Simulation summary

According to r²SCAN, SrPdAl5 (space group P4/mmm, tetragonal) has a partial DOS of Sr 4d states at EF per eV and Sr atom of 0.32, a partial DOS of Pd 4d states at EF per eV and Pd atom of 0.12 and a partial DOS of Al 3p states at EF per eV and Al atom of 0.22.
According to r²SCAN+U, Mn3CrSn2(PO4)6 (space group P1, triclinic) has a convex hull distance ΔE_hull of 101 meV/atom, a D_calc of 3.83 g/cm³ and a ΔEf with SOC of -2.265 eV atom⁻¹.
At the r²SCAN level, Ta2VRu5 (space group Pbam, orthorhombic) shows a spectral position of the reflectivity minimum of 690 nm and a R_min at the reflectivity dip of 56 %.
At the r²SCAN+rVV10 level, Cs5AsS4Br2 (space group Amm2, orthorhombic) shows an electron band mass of 1.60 m_e.